* TiNbO4 [I-4m2, #119]: MACE-MPA-0 (machine-learned potential) volume of the unit cell (12 atoms) 150.1 Å³
* Nb5Si3 [I4/mcm, #140]: LDA cell volume (Z = 4) 497.3 Å³, volume per atom 15.54 Å³
* Be2Os [P63/mmc, #194]: PET-OMat-S (machine-learned potential) unit cell volume (12 atoms) 116.7 Å³
* KAlTi2O6 [Pmm2, #25]: SevenNet-0 (machine-learned potential) (remark: doubtful: it relaxed to a cell whose proportions differ from the given one's by over 8%) unit-cell volume 147.4 Å³, number of atoms in the cell 10
* beta-Rh2O3: r²SCAN cell volume (Z = 8) 414.8 Å³
* AlSe [Cmcm, #63]: r²SCAN+D3(BJ) volume of the unit cell 398.5 Å³, number of atoms in the cell 16
* CsRbPd [F-43m, #216]: r²SCAN volume of the conventional unit cell (Z = 4) 561.6 Å³, volume per atom 46.80 Å³
* CoRu [Pm-3m, #221]: PBE conventional cell volume 24.99 Å³, number of formula units Z 1, volume per atom 12.49 Å³